DFT results

Nb₅Sc₄C₄N₅ (P3̄m1), spin-orbit: if heavy by r2SCAN → logarithmic moment ω_log of the Eliashberg spectral function at the r2SCAN level, after any spin-orbit correction 21.4 meV, clean-limit London penetration depth (r2SCAN, with any spin-orbit correction) 71 nm, clean-limit coherence length (r2SCAN, with any SOC correction) 25 nm, superconducting gap variation across the Fermi surface (r2SCAN, SOC-corrected where applicable) 90 %, product λ⟨ω²⟩ of EPC constant and mean square phonon frequency in r2SCAN, with any SOC correction 1144 meV²